Ac1 Cd1 In1 O4 (Pnma) / r²SCAN / volume of the unit cell: 457.5 Å³ / number of formula units Z: 4
SnPSe3 (P21/c) / PET-MAD-S 1.6 (machine-learned potential) / volume of the unit cell: 534.4 Å³ / number of atoms in the cell: 20